Simulation summary

DFT-PBEsol predicts that YbNiBi2 (P4/nmm, #129) has a unit cell volume of 185.4 Å³ and a number of formula units Z of 2.
SCAN+rVV10 gives ZrRuS (F-43m, #216) a unit cell volume (12 atoms) of 208.1 Å³.
r2SCAN+U predicts that SrCeCu2O4 (P2/m) has a unit cell volume (8 atoms) of 137.0 Å³.
MACE-MPA-0 (machine-learned potential) gives CaCu4Cd (F-43m, #216) a unit cell volume of 385.5 Å³ and a number of formula units Z of 4.
PET-OMat-S (machine-learned potential) predicts that BeS (P42/mnm, #136) has a unit cell volume of 121.2 Å³ and a number of formula units Z of 4.
r2SCAN+D3(BJ)-ATM gives In2AlNAs2 (P3m1, #156) a unit cell volume (Z = 1) of 130.7 Å³.
PET-OMat-S (machine-learned potential) gives Cd2ScZn (F-43m) a unit cell volume of 316.6 Å³ and a number of atoms in the cell of 16.
EAM (force field) predicts that ZrW2 (P63/mmc, #194) has a unit cell volume of 222.1 Å³ and a number of formula units Z of 4.
DFT (LDA) predicts that Sr2PbSnO (P4/mmm, #123) has a unit cell volume of 123.3 Å³, a number of formula units Z of 1 and a volume per atom of 24.66 Å³.
DFT-r2SCAN gives BaCa3Pt6Cu2 (R3m) a unit cell volume (hexagonal axes, 36 atoms) of 674.8 Å³.
HSE12 gives In5Ga3Bi8 (C2/m, #12) a unit cell volume of 914.9 Å³ and a number of atoms in the cell of 32.
r2SCAN+D3(BJ)-ATM predicts that YHfTaO6 (P42nm) has a unit cell volume (Z = 2) of 231.9 Å³.
DFT-HSE06 gives CaV6Re4O24 (R-3, #148) a unit cell volume (hexagonal axes) of 1616 Å³, a number of formula units Z of 3 and a volume per atom of 15.39 Å³.
PET-OMat-S (machine-learned potential) gives NdOCl (P4/nmm) a unit cell volume of 113.2 Å³ and a number of formula units Z of 2.
PBE+D3(BJ) gives alpha-Ca a unit cell volume (4 atoms) of 160.6 Å³ and a volume per atom of 40.15 Å³.
DFT-r2SCAN predicts that Lu2Sc3O7 (C2/m, #12) has a unit cell volume of 276.5 Å³ and a number of atoms in the cell of 24.
DFT-r2SCAN predicts that LiIrSn4 (I4/mcm, #140) has a unit cell volume (Z = 4) of 499.7 Å³ and a volume per atom of 20.82 Å³.
EAM (force field) predicts that WCo5 (P-62m, #189) has a unit cell volume (6 atoms) of 71.19 Å³.
r2SCAN+rVV10 gives BaSn3As3 (R-3, #148) a unit cell volume (hexagonal axes) of 1289 Å³ and a number of atoms in the cell of 42.
DFT-r2SCAN gives Sc5AsTe5 (Cm, #8) a unit cell volume (Z = 2) of 585.0 Å³ and a volume per atom of 26.59 Å³.
PET-OMat-S (machine-learned potential) gives DyRuAsO (P4/nmm, #129) a unit cell volume of 131.8 Å³, a number of formula units Z of 2 and a volume per atom of 16.48 Å³.
DFT-PBEsol predicts that Pb3SnTi2O9 (P4mm, #99) has a unit cell volume of 193.3 Å³ and a number of atoms in the cell of 15.
rev-vdW-DF2 gives HfSn2PtSe8 (P2/m, #10) a unit cell volume (Z = 1) of 303.1 Å³.
DFT-HSE06 predicts that Ca4SnS5 (I4/mmm, #139) has a unit cell volume of 469.8 Å³ and a number of atoms in the cell of 20.